C<sub>9</sub>H<sub>6</sub>FNO<sub>3</sub>S (P-1, triclinic) was studied in r2SCAN+rVV10, where its effective mass of electrons equals 5.10 mₑ.